1. CuCr2O7·2H2O [P21/c]: r²SCAN+rVV10 hole mass within layers 14 m_e, hole density of states mass 8.3 m_e, effective density of valence states at 300 K 6.1e+20 per cm³, distance to the next valence band of its spin 0.00 eV, distance to the valence top of the other spin 0.33 eV